monoclinic AlInV2O8 (C2/m)
functional: GGA-PBEsol
unit cell volume (24 atoms): 291.4 Å³